First-principles data

compound	space group	case	method	result
Bi5Se8	F-43m	-	r²SCAN+rVV10	energy above hull 115 meV/atom; cohesive energy 2.95 eV/atom; states at Fermi level 0.60 per eV per atom; unenhanced Sommerfeld coefficient 18.3 mJ/(mol K²); density 6.49 g/cm³; formation energy with spin-orbit coupling -0.205 eV/atom
CCr2PtW	P4/mmm, tetragonal	-0.5% (001) biaxial strain	PBEsol+DMFT	electronic heat capacity coefficient γ 19.390 mJ/(mol K²)